DFT results

r2SCAN gives CuGaZrSe3 (Cmcm) (remark: has imaginary modes) a most imaginary phonon frequency of -32 cm-1, a highest phonon frequency of 248 cm-1 and a highest longitudinal phonon frequency at gamma of 248 cm-1.
r2SCAN+rVV10 gives C12H9AuCl3N3 (P-1) a distance to the next valence band of 0.01 eV.